DFT results

Q: What does r2SCAN give for In3GaN4 in Pm?
A: The unit cell volume is 115.7 Å³ and the number of formula units Z is 1.

Task: estimate the r2SCAN result for the tin lead cadmium telluride SnPb2CdTe4 in P2/m.
Answer: cell volume V 259.6 Å³, number of formula units Z 1 and volume per atom 32.45 Å³

Task: estimate the PET-OMat-S+D3(BJ) (machine-learned potential) result for Zr2TiPd2Ni2As4 in Pm.
Answer: conventional cell volume 178.4 Å³ and number of atoms in the cell 11

Task: estimate the r2SCAN result for the protactinium hydride PaH2 in R-3m.
Answer: volume of the unit cell (hexagonal axes) 111.8 Å³, number of atoms in the cell 9 and volume per atom 12.42 Å³

Q: What does PET-OMat-S (machine-learned potential) give for SnGeO4 in P2/c?
A: The volume of the unit cell is 130.8 Å³ and the number of formula units Z is 2.

Task: estimate the r2SCAN result for the titanium niobium tungsten carbide TiNb2W2C5 in R-3m.
Answer: volume of the conventional unit cell (hexagonal axes) 317.7 Å³, number of atoms in the cell 30 and volume per atom 10.59 Å³

Task: estimate the SG4 result for Ba2Cu2Cd2S5 in C2/m.
Answer: cell volume V 482.4 Å³ and number of atoms in the cell 22

Task: estimate the r2SCAN result for alpha-ZnP2O6 in C2/c.
Answer: unit-cell volume (36 atoms) 409.3 Å³